First-principles data

Task: estimate the DFT-r2SCAN result for Ce4Sn3Si (Pm).
Answer: Ce 5d PDOS per atom integrated over occupied states 2.2, normalized first moment of the occupied Ce 5d projected density of states about EF -1.69 eV, Ce 4f PDOS per atom integrated over occupied states 1.1, normalized first moment of the occupied Ce 4f projected density of states about EF -0.42 eV, Sn 5s PDOS per atom integrated over occupied states 1.3 and normalized first moment of the occupied Sn 5s projected density of states about EF -7.34 eV

Q: What does r2SCAN + spin-orbit coupling give for AgZnF5 (P-1)?
A: The magnitude of the valence-band spin splitting is 0.00 meV, the valence-band spin-splitting strength αv is 0.00 eV Å, the conduction-band spin splitting Δc is 0.00 meV and the coefficient α of the linear-in-k spin splitting in the conduction band is 0.00 eV Å.

Task: estimate the PET-MAD-S 1.6 (machine-learned potential) result for Ti2WAl3 (Cmmm).
Answer: lowest Γ-point phonon frequency excluding acoustic modes (imaginary reported as negative) 174.0 cm^-1

Q: What does r2SCAN+rVV10 give for Ba3SnP3 (P21/c)?
A: The Ba 5p PDOS per atom integrated over occupied states is 6.0, the occupied Ba 5p band centre relative to the VBM is -13.53 eV, the Sn 5s PDOS per atom integrated over occupied states is 1.3, the occupied Sn 5s band centre relative to the VBM is -8.17 eV, the Sn 5p PDOS per atom integrated over occupied states is 2.5 and the P 3p PDOS per atom integrated over occupied states is 4.6.

Q: What does DFT-r2SCAN give for BaSrGa4O8 (Imm2)?
A: The C44 is 41.7 GPa, the C55 is 36.6 GPa and the C66 is 42.8 GPa.

Q: What does DFT-r2SCAN give for ZnCoMn (P3m1)?
A: The DOS at the Fermi level is 0.63 per eV per atom.

Task: estimate the DFT-r2SCAN result for ZnScY (P6_3/mmc).
Answer: plasmonic quality factor −ε1/ε2 at 633 nm 0.23, solar absorptance of an opaque sample 46 %, T_vis of a 10 nm film 42 %, hyperbolic bandwidth 0.00 eV and mean imaginary dielectric constant ε₂ due to interband transitions at wavelengths of 800 to 2500 nm 39

Task: estimate the r2SCAN+rVV10 result for the (010) face of Bi2Sr3O (Cmcm) (outermost layer Sr, subsurface Bi).
Answer: workfunction 2.8 eV

Q: What does DFT-r2SCAN give for NiCo3Hf2 (R-3m)?
A: The nearest-neighbour spacing d(Co–Co) is 2.40 Å, the nearest-neighbour bond length d(Co–Ni) is 2.48 Å and the nearest-neighbour bond length d(Hf–Co) is 2.82 Å.

Q: What does DFT-PBEsol give for FeSi2 (Fm-3m)?
A: The lowest Γ-point phonon frequency excluding acoustic modes (imaginary reported as negative) is 310.8 cm^-1.

Task: estimate the DFT-r2SCAN result for MgNaAs (P4/nmm).
Answer: hull distance 0.0 meV atom⁻¹, cohesive energy per atom 2.68 eV/atom and calculated density 2.96 g cm⁻³

Q: What does DFT-r2SCAN give for AgPt2Ca2 (Immm)?
A: The ρλ along the worst axis is 27.7 ×10⁻¹⁶ Ω m².